Calculations on AuAsSe [P21/c] with r2SCAN+rVV10 shifted to the HSE06 gap yield a refractive index at 589 nm (at 46° from c) of 4.36, a refractive index at 589 nm (along b) of 3.55 and a refractive index at 589 nm (at 37° from a) of 5.56.
Calculations on InSnSiSb [Pc] with r2SCAN+rVV10 yield a density of 5.11 g/cm³, an energy above competing phases of 50 meV/atom, a cohesive energy of 3.48 eV/atom and a states at Fermi level of 0.00 per eV per atom.